First-principles data

Crystal, Symmetry, Method, Result
triclinic C16H10Cu3N7S3, P1, r²SCAN+rVV10, Cu–N nearest-neighbor distance 1.87 Å
Sr2FeRuO6, C2/m, r²SCAN+U, Ru–O nearest-neighbor distance 1.95 Å; Fe–O nearest-neighbor distance 2.00 Å; Sr–O nearest-neighbor distance 2.55 Å
KFeF4, Pnma, r²SCAN+U, Fe–F nearest-neighbor distance 1.88 Å; K–F nearest-neighbor distance 2.64 Å
tetragonal CrFe5Al4, P4/mmm, r2SCAN meta-GGA, Cr–Fe nearest-neighbor distance 2.45 Å; Fe–Al nearest-neighbor distance 2.48 Å